crystalline Ti3YN4 on top of amorphous HfO2, with 2 O/nm² at the interface | r2SCAN with HSE06 band edges (remark: a learned potential made the glass; doubtful) | Schottky barrier Φp 3.716 eV
crystalline Ni3Ta on top of amorphous HfSiO4, with 7 O/nm² at the interface | r2SCAN with HSE06 band edges (remark: a learned potential made the glass; doubtful) | Schottky barrier Φp 3.678 eV